First-principles data

r2SCAN+U shifted to the HSE06 gap gives elpasolite-type F₆FeK₂Li an onset of direct absorption at 10 per μm of 6.33 eV, a direct absorption at 589 nm of 0.00 per μm and an efficiency of an ideal solar cell 0.5 μm thick by direct absorption of 0.0 %.
r2SCAN shifted to the HSE06 gap predicts that strontium yttrate (SrY₂O₄) (Fd-3m, cubic) has an onset of direct absorption at 10 per μm of 5.96 eV, a direct absorption at 589 nm of 0.00 per μm and an efficiency of an ideal solar cell 0.5 μm thick by direct absorption of 0.0 %.
r2SCAN+rVV10 shifted to the HSE06 gap predicts that cubic Cl₃RbSr has an onset of direct absorption at 10 per μm of 7.23 eV, a direct absorption at 589 nm of 0.00 per μm and an efficiency of an ideal solar cell 0.5 μm thick by direct absorption of 0.0 %.
r2SCAN shifted to the HSE06 gap predicts that elpasolite Cs₂F₆GaK has an onset of direct absorption at 10 per μm of 9.49 eV, a direct absorption at 589 nm of 0.00 per μm and an efficiency of an ideal solar cell 0.5 μm thick by direct absorption of 0.0 %.